First-principles data

OsSb6O12 (space group R-3) by rev-vdW-DF2 => formation enthalpy -1.4 eV atom⁻¹
NbSe$_{2}$–Sb$_{2}$Te$_{3}$ monolayer interface by r2SCAN+rVV10 => unrelaxed work of separation W$_{sep}$ 0.314 J m-2, vertical distance between the monolayer and the surface 3.328 Å, WF of the contact 5.789 eV, vacuum level change (sheet-covered minus bare surface) -0.801 eV
ZnMnSc$_{2}$ (space group P4/mmm) by r²SCAN => magnetic moment per atom 0.7 μB per atom
SnCaLi (space group P$\bar{6}$m2) by r²SCAN => Drude plasma energy 2.5 eV, root-mean-square Fermi velocity 0.44 ×10⁶ m/s, ω$_{log}$ 13 meV, Allen–Dynes root-mean-square phonon frequency ω$_{2}$ 20 meV, product λ⟨ω²⟩ of electron-phonon coupling strength and mean-square phonon energy 110 meV², energy below which phonons contribute 50% of the EPC constant λ 12 meV
CdAsP (space group I2$_{1}$2$_{1}$2$_{1}$), for T = 300 K by r²SCAN => 3rd-order/2nd-order force ratio in percent for thermal displacements with classical statistics 17, percent of heat-carrying phonon scattering due to four-phonon processes 8, percentage contribution of tunneling to thermal conductivity 2
a-C-B (40 at.% B, balance C, 2.356 g/cm3) by r2SCAN+rVV10 (remark: a learned potential made the glass) => pressure -1.4 GPa
V$_{6}$Ni$_{4}$O$_{15}$ (space group C2/c) by r²SCAN => formation enthalpy -2.2 eV atom⁻¹
HfLa$_{2}$O$_{5}$ (space group Pnma), electrons by r2SCAN + spin-orbit coupling => thermoelectric power (TEP) at 900 K with doping of 1e+18 per cubic centimetre -673 μV K⁻¹, thermoelectric power (TEP) at 900 K with doping of 1e+19 per cubic centimetre -476 μV K⁻¹, thermoelectric power (TEP) at 900 K with doping of 1e+20 per cubic centimetre -287 μV K⁻¹, thermoelectric power (TEP) at 900 K with doping of 1e+21 per cubic centimetre -135 μV K⁻¹
MnTlBr$_{2}$F (space group P4/mmm) by r2SCAN+U+rVV10 => formation energy relative to the convex hull 28 meV/atom, calculated density 6.05 g/cm3, formation energy E$_{f}$ calculated with spin–orbit coupling (SOC) -1.588 eV atom⁻¹
Hf3IrCu2Al3 (space group P-62m) by r²SCAN => G 79.1 GPa, elastic modulus (E) 202 GPa, Poisson coefficient 0.28, calculated density 10.5 g/cm3, bulk modulus B 153 GPa, universal elastic anisotropy index 0.54
LaSrI$_{4}$ (space group C2/c) by r2SCAN+rVV10 => Im ε$_{inter}$ at ħω = 3 eV 0.22, Im ε$_{inter}$ at ħω = 5 eV 5.2
a-Hf$_{0.42}$Te$_{0.58}$O$_{2}$ by r2SCAN+rVV10 (remark: a learned potential made the glass; this method failed its lab check; its conductivities tend to be low) => Allen-Feldman thermal conductivity at 600 K 0.629 W/mK